r2SCAN+rVV10 gives trigonal SnTa2O6 (space group P-31m) a unit cell volume of 124.6 Å³, a number of atoms in the cell of 9 and a volume per atom of 13.85 Å³.

r²SCAN predicts that monoclinic ZrTiNb2N2 (space group Pm) has a unit-cell volume of 82.41 Å³ and a number of formula units Z of 1.

r²SCAN gives Cs4K2SbP (space group P-6m2) a unit-cell volume (8 atoms) of 373.5 Å³ and a volume per atom of 46.69 Å³.

HSE gives orthorhombic Co4Al2InGe (space group Pmmm) (remark: doubtful) a cell volume (8 atoms) of 101.2 Å³.

optB88-vdW predicts that monoclinic ordered Bi2S1.5Te1.5 (space group C2/m) has a unit cell volume (20 atoms) of 655.8 Å³.

HSE12 gives tetragonal Ta2V (space group I4/mmm) a unit cell volume of 99.07 Å³ and a number of formula units Z of 2.

r²SCAN predicts that La3ScO (space group Pm-3m) has a unit cell volume (Z = 1) of 135.1 Å³.

r²SCAN predicts that cubic Y12Ru6In (space group Im-3) has a unit cell volume of 961.4 Å³, a number of formula units Z of 2 and a volume per atom of 25.30 Å³.